Computed values

r2SCAN predicts that CS3U5 [P6_3/mcm] (remark: the crystal is unstable) has an energy released upon reaction with solid Fe of 0.21 eV per atom.